First-principles data

compound, case, theory, binding energy Eb of one inserted O atom [eV], ΔV_rel(O_i) [Å³], Δμ_tot of the cell upon incorporation of a single O atom [μ_B]
gamma-pentaniobium trisilicide, interstitial O, r2SCAN meta-GGA, 4.62, -1.3, 0.00